r²SCAN predicts that orthorhombic Ni3 Rh1 Zr4 (Pmm2) has a Zr 4d partial density of states at the Fermi level per eV per Zr atom of 0.83, a Ni 3d partial density of states at the Fermi level per eV per Ni atom of 0.26 and a Rh 4d partial density of states at the Fermi level per eV per Rh atom of 0.21. DD-RSH-CAM predicts that Va(O) in tetragonal O8 Si1 Zr3 (I-42m) (site 8i at 0.2 0.2 0.42) has a (+2/0) charge transition level above the VBM of 4.85 eV, a (+2/0) charge transition level below the CBM of 1.89 eV, a (0/−1) charge transition level above the VBM of 5.84 eV, a (0/−1) charge transition level below the CBM of 0.91 eV, a (−1/−2) charge transition level above the VBM of 6.50 eV and a (−1/−2) charge transition level below the CBM of 0.24 eV. r²SCAN predicts that the (10-11) surface plane of rhombohedral ordered Hf0.25Zr0.75N (R-3m) (outermost layer half a layer of Zr, subsurface N, Zr, N and Hf) has an electron work function of 3.83 eV. r²SCAN + spin-orbit coupling gives n-type conduction in monoclinic La2 O5 Si1 (P21/c) (remark: The electrons are so heavy that they may hop rather than move in bands, which the calculation assumes) a highest power factor normalised by the relaxation time at 300 K of 2.9 ×10¹⁰ W/(m K² s), a highest power factor normalised by the relaxation time at 600 K of 3.2 ×10¹⁰ W/(m K² s) and a highest power factor normalised by the relaxation time at 900 K of 3.0 ×10¹⁰ W/(m K² s). an optimally tuned hybrid with spin-orbit coupling predicts that AuTeI (P21/c) (on the r2SCAN+rVV10 structure) has a theoretical Eg^dir of 1.47 eV. Experiment gives it an optical gap of 0.9 eV (approximate value, spectral reflectance). r²SCAN predicts that Mg2In (P-62m) has an occupation n_5s per In atom of 1.6, an occupied In 5s band center relative to the Fermi level of -5.75 eV, an occupation n_5p per In atom of 3.5 and an occupied In 5p band center relative to the Fermi level of -2.58 eV. r²SCAN+rVV10 predicts that the (101) surface of Cs2PdH4 (P42/mnm) (ending in Cs over 2 H) has a direction-averaged surface stress (tensile positive) of 0.3 N/m. r²SCAN predicts that tetragonal B1 Nb1 O4 (I41/amd) has a (s11 + s12) at T = 0 K of 2.26 1/TPa, a S13 at 0 K of -0.69 1/TPa and a S33 at 0 K of 2.03 1/TPa.